DFT results

Compound	Symmetry	Method	Miller's delta [pm/V]
tetragonal AlCu₂BS₄	I-4, no. 82	r2SCAN meta-GGA	0.029